| compound | space group | system | functional | surface energy per unit area [J/m^2] |
|---|---|---|---|---|
| tetragonal TiCuGa₂(100) surface | P4/mmm | - | r2SCAN | 1.72 |
| tetragonal Zr₂Ag(101) surface | I4/mmm | top layer a half layer of Ag, then Zr | r2SCAN | 1.82 |